We ran PET-OMat-S (machine-learned potential) on Sn6C5 (C2/m) and found that its unit cell volume (22 atoms) is 342.1 Å³.
We ran DFT-r2SCAN on CaScZn4 (F-43m) and found that its unit cell volume (Z = 4) is 428.9 Å³.
We ran DFT-r2SCAN on SrPd4Si4 (I4/m) and found that its unit cell volume is 320.6 Å³, its number of atoms in the cell is 18 and its volume per atom is 17.81 Å³.
We ran HSEsol on BaAgO2 (Cmmm) and found that its unit cell volume (Z = 2) is 128.9 Å³.
When AlSiP (R3m) is calculated with DFT-r2SCAN, the unit cell volume (hexagonal axes, Z = 6) is 368.3 Å³ and the volume per atom is 20.46 Å³.
We ran DFT-r2SCAN on skutterudite PrRu4P12 and found that its unit cell volume is 527.3 Å³, its number of formula units Z is 2 and its volume per atom is 15.51 Å³.
We ran r²SCAN+D3(BJ) on InGaS2 (R3m) and found that its unit cell volume (hexagonal axes) is 286.2 Å³ and its number of atoms in the cell is 12.
We ran r²SCAN+rVV10 on LaScSe3 (Pnma) and found that its unit cell volume is 511.4 Å³ and its number of formula units Z is 4.
We ran DFT-r2SCAN on CdZr4N3 (P6_3/mmc) and found that its unit cell volume (16 atoms) is 235.8 Å³.
When bcc Cr is calculated with OFR2, the unit cell volume is 23.46 Å³, the number of atoms in the cell is 2 and the volume per atom is 11.73 Å³.
We ran HSEsol on Ba2YTaO6 (Fm-3m) and found that its unit cell volume is 588.0 Å³ and its number of atoms in the cell is 40.
We ran r²SCAN+D4 on C14H12O8S4 (P-1) and found that its unit cell volume is 423.2 Å³ and its number of atoms in the cell is 38.
When TaAl (P63/mmc) is calculated with EAM (force field) (remark: doubtful: it relaxed to a cell whose proportions differ from the given one's by over 8%), the unit cell volume (4 atoms) is 70.28 Å³.
We ran DFT-PBEsol on ilmenite-type CoTiO3 and found that its unit cell volume (hexagonal axes) is 297.6 Å³ and its number of formula units Z is 6.
When SnGeSi8C10 (Pm) is calculated with GFN1-xTB (tight binding), the unit cell volume is 231.1 Å³ and the number of formula units Z is 1.
We ran DFT-PBEsol on LaVGe4 (F222) and found that its unit cell volume is 455.5 Å³ and its number of formula units Z is 4.
We ran DFT-PBEsol on K2GeSeTe (P2_1/m) and found that its unit cell volume (Z = 2) is 350.9 Å³.
We ran AM05 on K2PbHfTe4 (P2/m) and found that its unit cell volume (8 atoms) is 278.5 Å³ and its volume per atom is 34.81 Å³.
When W2S3Se (R3m) is calculated with r²SCAN+D3(BJ), the unit cell volume (hexagonal axes) is 334.5 Å³ and the number of formula units Z is 3.
When GeS2 (Ibam) is calculated with r²SCAN+rVV10, the unit cell volume (Z = 4) is 305.7 Å³.
We ran DFT (LDA) on MnNi7 (P-6m2) and found that its unit cell volume is 81.71 Å³, its number of formula units Z is 1 and its volume per atom is 10.21 Å³.
When Ba2HfO4 (I4/mmm) is calculated with DFT-r2SCAN, the unit cell volume (Z = 2) is 234.1 Å³.
When InGa3Se2S2 (P3m1) is calculated with PBE+D3(BJ), the unit cell volume is 193.4 Å³ and the number of formula units Z is 1.
When Al2BiAsTe4 (P2/m) is calculated with PET-OMAD-S (machine-learned potential), the unit cell volume is 211.5 Å³, the number of formula units Z is 1 and the volume per atom is 26.44 Å³.